When LuSc(BO3)2 (space group #148) is calculated with HSE06 hybrid DFT, the lattice thermal conductivity in HSE06 at 300 K in the best direction is 10.23 W/(m K).